DFT results

r2SCAN meta-GGA gives PbCuPr (0001) (No. 194) (terminated by a half-occupied layer of Pr, with CuPb beneath) a mean in-plane tensile surface stress of 0.0 N/m.
r²SCAN+SOC predicts that CaAgAs (P-62m) (remark: The undoped crystal's own electrons and holes change the coefficient by 10 μV/K or more up to 10¹⁸ per cm³ at 300 K, up to 10¹⁹ at 600 K and up to 10¹⁹ at 900 K, and the second set's often at heavier doping and lower temperature too. Those values hang on the gap, and on giving electrons and holes the same relaxation time. r2SCAN usually makes a gap too narrow. HSE06 gives these bands a gap of 0.07 eV) has an intrinsic Seebeck coefficient at room temperature with DOS scattering of 23 μV K⁻¹, an intrinsic Seebeck coefficient at 600 K with DOS scattering of -2 μV K⁻¹ and an intrinsic Seebeck coefficient at 900 K with DOS scattering of -11 μV K⁻¹.